Crystal  Space group  Functional  Unit cell volume [Å³]  Number of atoms in the cell
CsNa2TaSeS3  Cm  HSE06  492.7  16